Calculated properties

Crystal & Symmetry & Case & Theory & Remark & Result & experiment \\
\hline
MgGeN2 & P3m1 & - & SCAN & - & formation energy -0.55 eV atom⁻¹ & - \\
Sc2S3-type Lu$_{2}$Se$_{3}$ & - & - & DFT-PBEsol & - & mass per unit volume 7.49 g/cm^3 & - \\
ordered RuSe$_{1.5}$S$_{0.5}$ & R-3, rhombohedral & - & r2SCAN+rVV10 & - & mass per unit volume 7.71 g/cm^3; formation energy with respect to competing phases 40 meV atom⁻¹; cohesive energy of the solid 4.65 eV atom⁻¹ & - \\
MnSeO4 & Cmcm & - & r2SCAN+rVV10 & - & largest atomic magnetic moment 4.13 μ_B; magnetization 0.00 T; energy change from FM to the most stable non-FM ordering -24 meV per magnetic atom & ordered moment = 4.76 μB (α, NiSO4 type, for Mn, 5 K, neutron diffraction) \\
cristobalite-like BPO$_{4}$ & - & +1% (001) biaxial strain & PET-OMat-S (machine-learned potential) & - & energy difference ΔE with respect to the unstrained lattice 0.619 meV atom⁻¹; avg. in-plane stress (+ = tension) 0.894 GPa & - \\
LaGa$_{2}$I$_{5}$ & P2$_{1}$/m, monoclinic & - & r2SCAN+rVV10 & - & calculated E$_{g}$^dir 1.46 eV & - \\
BaSrCaSeO$_{6}$ & F-43m, cubic & - & DFT-HSE06 & - & calculated E$_{gap}$ 4.48 eV & - \\
Cs4Mn3F13 & P4/mmm & - & DFT-r2SCAN & - & volume per atom 17.6 Å^3/atom & - \\
KCaSb & F-43m, cubic & - & r2SCAN+rVV10 & - & net spin moment 0.00 μB/atom & - \\
MnSbOF$_{5}$ & P1, triclinic & - & r2SCAN+U & - & formation energy -2.47 eV atom⁻¹ & - \\
Dy$_{3}$In$_{14}$Mo$_{4}$S$_{32}$ & R3m, rhombohedral & - & DFT-r2SCAN & 4f levels left out & calculated E$_{g}$^dir 0.43 eV & - \\
MnSeI & C2/m, monoclinic & - & r2SCAN+rVV10 & - & mass per unit volume 5.31 g/cm^3; formation energy with respect to competing phases 103 meV atom⁻¹; cohesive energy of the solid 3.18 eV atom⁻¹; D(E$_{F}$) 0.38 per eV per atom & - \\
Ta & Im-3m & -1% biaxial strain in the (001) plane & DFT-PBEsol & - & basal-plane resistivity scaling figure of merit (ρ$_{0λ}$) 4.047 10⁻¹⁶ Ω m²; product of resistivity and electron mean free path along the c direction 4.242 10⁻¹⁶ Ω m²; energy difference ΔE with respect to the unstrained lattice 2.822 meV atom⁻¹; avg. in-plane stress (+ = tension) -2.576 GPa & - \\
Zr3O4TeS & P4mm & - & r2SCAN+rVV10 & - & formation energy -3.00 eV atom⁻¹ & - \\
Pt$_{2}$ZnP & Pmn2$_{1}$, orthorhombic & - & DFT-r2SCAN & - & mass per unit volume 13.28 g/cm^3; formation energy with respect to competing phases 183 meV atom⁻¹; cohesive energy of the solid 4.51 eV atom⁻¹; D(E$_{F}$) 0.24 per eV per atom & - \\
MgCdGa & I-4m2, tetragonal & - & PET-MAD-S 1.6 (machine-learned potential) & - & volume per atom 23.2 Å^3/atom & - \\